r2SCAN+rVV10 predicts that an YGe(010)/tantalum hemicarbide (01-11) junction has a work of separation per unit area of 3.12 J/m2, a shortest distance across the interface of 2.14 Å and a work function difference (YGe minus Ta2C) of -0.0774 eV.

r2SCAN+rVV10 gives antimony(0001)/tugarinovite-structured molybdenum dioxide (010) an interface separation energy of 0.35 J/m2, a W_adh (upper limit 2 × metal surface energy) of 0.35 J/m2 and a metal–substrate distance of 2.62 Å.

r2SCAN+rVV10 predicts that R-3m PdCoO2(01-12) on Pm-3m ErMg(100) has a work of separation per unit area of 3.80 J/m2, a shortest distance across the interface of 2.03 Å and a work function difference (PdCoO2 minus ErMg) of 1.91 eV.

r2SCAN+rVV10 gives indium(101)/tungsten carbide-structured molybdenum monocarbide (10−10) an interface separation energy of 2.08 J/m2, a W_adh (upper limit 2 × metal surface energy) of 1.03 J/m2, a wetting angle θ of 0 deg and a metal–substrate distance of 2.14 Å.

r2SCAN+rVV10 predicts that bismuth(0001)/anti-CdI2-structured tantalum hemicarbide (01−12) has an interface separation energy of 2.05 J/m2, a W_adh (upper limit 2 × metal surface energy) of 0.62 J/m2, a wetting angle θ of 0 deg and a metal–substrate distance of 1.58 Å.

r2SCAN+rVV10 gives a magnesium sulfide (100)/rhombohedral gallium oxide (01-12) junction a work of separation per unit area of 1.88 J/m2, a shortest distance across the interface of 2.04 Å and a dipole-induced potential shift at the interface of -0.512 eV.

r2SCAN+rVV10 predicts that P-4m2 InGaSb2(100) [zincblende (110)] on Pm-3m LaAlO3(110) has a work of separation per unit area of 0.816 J/m2, a shortest distance across the interface of 1.89 Å and a dipole-induced potential shift at the interface of 0.526 eV.

r2SCAN+rVV10 gives a TbMg(100)/ruthenium dioxide (100) junction, lattice match 4 a work of separation per unit area of 7.87 J/m2, a shortest distance across the interface of 1.91 Å and a work function difference (TbMg minus RuO2) of -2.89 eV.